Computed values

r²SCAN gives Ag$_6$Si (P4/mmm) a closest Ag–Si contact distance of 2.58 Å and an Ag–Ag nearest-neighbor distance of 2.89 Å. r²SCAN predicts that MgMnB4 (P6/mmm) has an electronic density of states at the Fermi level N(E$_F$) of 0.27 per eV per atom. r2SCAN+rVV10 gives Fm-3m Cs2PbCl6(111) on R-3m Bi2Se3(0001) a work of separation per unit area of 0.207 J/m2, a minimum interfacial distance of 3.55 Å and an interfacial dipole energy of -0.189 eV. r²SCAN predicts that Sc$_6$Ni$_{18}$Si$_{11}$ (Immm) has a closest Ni–Si contact distance of 2.17 Å, a closest Sc–Ni contact distance of 2.62 Å and a closest Sc–Si contact distance of 2.65 Å. r²SCAN gives Rb2CaH4 (I4/mmm) a bulk modulus B$_0$ of 19 GPa. r²SCAN gives Pb$_{\mathrm{Cu}}$ in AgCu$_2$PS$_4$ (Pmn2$_1$) (1 in every 8 substituted) a net magnetic moment of the simulation cell (spin only) of 1 μ_B and a largest single-site spin moment (m$_{max}$) of 0.224 μ_B. r2SCAN+rVV10 gives RbTiSe$_2$S (P$\bar{1}$) a m$_e$* of 1.80 m_0. r2SCAN+rVV10 gives CoC$_4$N$_2$H$_4$Cl$_2$(021) (Cmmm) (top layer 0.5 Cl (out of C$_2$Cl), then 2 H, C$_2$Cl$_{0.5}$ (out of C$_2$Cl) and CoN$_2$) a surface formation energy of 0.31 J/m2. r²SCAN gives Ba$_2$AgGa$_7$ (P$\bar{4}$m2) an abs. cross section per particle volume (small sphere in water, 400–700 nm) of 13 μm²/μm³ and an abs. cross section per particle volume (small sphere in water, 700–1350 nm) of 5.6 μm²/μm³. r²SCAN gives MgGaF$_5$ (C222$_1$) an E$_{form}$ of -3.29 eV atom⁻¹. r2SCAN and r2SCAN+rVV10 gives Ag$_2$SiTe$_2$Se (Cmc2$_1$) (remark: signs depend on the cell's orientation) a purely electronic Pockels coefficient r51 of 5.27 pm/V, a purely electronic Pockels coefficient r13 of 5.64 pm/V, a purely electronic Pockels coefficient r23 of 4.54 pm/V, a purely electronic Pockels coefficient r42 of 3.86 pm/V and a purely electronic Pockels coefficient r33 of -3.46 pm/V. r²SCAN gives LaNi$_3$In$_6$ (Pmmn) a stiffness matrix element C$_{11}$ of 150 GPa, a stiffness matrix element C$_{12}$ of 67.4 GPa, a stiffness matrix element C$_{13}$ of 50.5 GPa, a stiffness matrix element C$_{22}$ of 144 GPa, a stiffness matrix element C$_{23}$ of 56.2 GPa and a stiffness matrix element C$_{33}$ of 128 GPa. r²SCAN gives Zr4Co3Al16 (P4/mmm) an average Bader volume of Zr of 16.0 Å3, an average Bader volume of Co of 28.6 Å3 and an average Bader volume of Al of 13.7 Å3. r2SCAN+U and HSE06 gives KCe(SO4)2·H2O (P21/c) a highest infrared-active longitudinal optical mode frequency of 3580 1/cm. r2SCAN+U predicts that Y$_2$MnHfO$_6$ (P2$_1$/c) has a Weiss temperature of -8.3 K. GGA-PBEsol gives ordered InP$_{0.8}$As$_{0.2}$(11$\bar{2}$0) (R$\bar{3}$m) (slab thickness = 7.7 Å) a theoretical energy gap of 0.00 eV. LDA predicts that neutral V$_{\mathrm{Cu}}$ in Sc$_3$Cu$_4$Si$_4$ (C2/m) (33-atom host supercell, chemical potentials taken from the elemental phases) (remark: doubtful: it includes the strain energy of another functional's geometry) has a defect formation energy of 1.63 eV. r2SCAN+rVV10 with HSE06 band edges predicts that a ScAl$_3$N$_4$ (010) [Cm] [wurtzite (11-20)]/Ca$_2$SiO$_4$ (010) [Pnma] junction has a valence-band edge of ScAl$_3$N$_4$ above that of Ca$_2$SiO$_4$ of 1.40 eV and a conduction-band edge of ScAl$_3$N$_4$ above that of Ca$_2$SiO$_4$ of 0.51 eV. r2SCAN with HSE06 band edges gives LaGe on Si(001) an n-type barrier height of 0.25 eV and a p-type barrier height of 0.87 eV. r2SCAN+rVV10 predicts that TlAgPaTe$_3$ (Cmcm) has a Pa spin moment magnitude (with SOC) of 0.98 μ_B. vdW-DF-C09 gives Ti5MoRu4 (P4/mmm) a DOS within ~0.2 eV of E$_F$ of 0.543 states/eV per atom. r²SCAN gives Sr2AlRhO6 (Fm-3m) a real permittivity ε′ at 633 nm of 2.3 and an imaginary part of the relative permittivity at 633 nm of 2.9. HSE gives Pb$_2$(AsF$_6$)(HF$_2$)F$_2$ (P$\bar{1}$) a theoretical energy gap of 6.12 eV. rVV10 gives GaSeF (P2$_1$/m) an E$_{form}$ of -1.37 eV atom⁻¹. r²SCAN gives Mg3Ga2Cr12Se24 (I-4m2) a Ga-site V$_{zz}$ of -2.25 ×10²¹ V/m², a η$_Q$(Ga) of 0.60, a magnitude of the Ga quadrupole coupling constant of 9.30 MHz and a highest zero-field quadrupole resonance frequency of the Ga nuclei of 4.92 MHz. HSE06 + spin-orbit coupling predicts that Cu$_3$TaTe$_2$Se$_2$ (Cmm2) has an intrinsic conductivity per unit relaxation time (σ/τ) at T = 900 K of 0.00014 ×10¹⁸ per Ω m s. r2SCAN+rVV10 with HSE06 band edges predicts that a film of Au (100) [Fm$\bar{3}$m] on LaOBr (001) [P4/nmm] (remark: this method failed a lab check: a barrier's change between two metals on one substrate) has an n-type barrier height of 1.76 eV and a p-type barrier height of 3.26 eV. r2SCAN+U and HSE06 gives usovite-type Ba$_2$CaCuFe$_2$F$_{14}$ a high-frequency dielectric constant ε$_∞$ of 2.40, an ionic dielectric constant ε$_{ion}$ of 7.24, a n of 1.55, a birefringence magnitude of 0.007, a reflectivity below the band gap of 0.046 and an electronic part of the polarisability (α$_{el}$) of 20.8 Å³ per formula unit. In the lab, TlI (Cmcm) shows a refractive index of 2.78 (at 589 nm, 298 K) and an electronic permittivity of 7.7 (square of refractive index, labelled sodium D line). r2SCAN+rVV10 shifted to the HSE06 gap gives rock salt thallium(I) iodide a refractive index in the long-wavelength limit of 2.39, a high-frequency dielectric constant ε$_∞$ of 5.73, a 589 nm refractive index of 2.59, a direct absorption onset at α = 1 μm⁻¹ of 2.69 eV, a theoretical onset energy in excess of the band gap E$_g$ of 0.10 eV and a direct absorption onset at α = 10 μm⁻¹ of 3.50 eV. r²SCAN predicts that wadeite-type K$_2$TiSi$_3$O$_9$ has an O 2p electron count per atom (filled states) of 5.1 and an occupied O 2p band centre relative to the VBM of -2.49 eV. r²SCAN predicts that La$_2$Ir$_2$Sn (Immm) has a ρλ along the worst axis of 23.5 ×10⁻¹⁶ Ω m². rSCAN gives FeRh$_2$Al$_3$ (P4/mmm) (shear strain of +3.6% between the [100] and [001] directions) a theoretical energy gap of 0.00 eV.